Calculated properties

According to r²SCAN, Na₃ErSc₂Se₆ (C2/m) has a conventional cell volume of 567.8 Å³, a number of formula units Z of 2 and a volume per atom of 23.66 Å³.
According to r²SCAN, CaNi2SiAs (I4mm) has a conventional cell volume (10 atoms) of 155.8 Å³.
According to LDA, SnGe₂Si₅ (P3m1) has a conventional cell volume of 172.0 Å³, a number of formula units Z of 1 and a volume per atom of 21.51 Å³.
At the r²SCAN+rVV10 level, Sr₁₆AgAu₂₈ (P2/m) shows a conventional cell volume of 1138 Å³, a number of atoms in the cell of 45 and a volume per atom of 25.29 Å³.
At the HSE level, Nb2Al3Pt3 (Pmmn) shows a conventional cell volume of 249.4 Å³ and a number of formula units Z of 2.
At the r²SCAN level, Mn4Co2Po (Cmcm) shows a conventional cell volume (Z = 4) of 482.2 Å³.
At the GGA-PBEsol level, tetragonal double perovskite Ba₂HoTaO₆ shows a conventional cell volume (20 atoms) of 295.0 Å³.
According to HSE06+D3, AuCu3-type UAl₃ has a conventional cell volume of 74.92 Å³ and a number of atoms in the cell of 4.
According to PBE+D3, wurtzite InN (P6₃mc) has a conventional cell volume (4 atoms) of 62.81 Å³.
According to r²SCAN, Ge₃C (R3m) has a conventional cell volume (hexagonal axes, 12 atoms) of 208.0 Å³.
According to CHGNet 0.3.0 (machine-learned potential), Cr₄Ni (Fmmm) has a conventional cell volume of 229.9 Å³ and a number of atoms in the cell of 20.
According to PET-OMAD-S (machine-learned potential), LiIn₅Se₈ (F4̄3m) has a conventional cell volume (Z = 4) of 1438 Å³ and a volume per atom of 25.67 Å³.